Computed values

Within PBEsol, Ba$_{2}$ZrSnO$_{6}$ in Fm-3m, cubic is found to have a conventional cell volume of 576.3 Å³ and a number of formula units Z of 4.
Nb$_{6}$Ag$_{3}$Hg in Amm2, orthorhombic was studied in r2SCAN, where its conventional cell volume (20 atoms) equals 359.8 Å³.
Within PET-MAD-S 1.6 (machine-learned potential), B1 GaAs is found to have a conventional cell volume of 150.9 Å³ and a number of formula units Z of 4.
Within r²SCAN+rVV10, K$_{2}$CuFeI$_{6}$ in P2$_{1}$/c, monoclinic is found to have a conventional cell volume of 673.8 Å³ and a number of atoms in the cell of 20.